At the DFT-r2SCAN level, orthorhombic chromium monoboride (Cmcm) shows a density of 6.31 g/cm³, a cohesive energy of 5.26 eV/atom and a states at Fermi level of 0.53 per eV per atom. Measurements on it find a density of 6.11 g/cm³ (orthorhombic (ξ), X-ray density).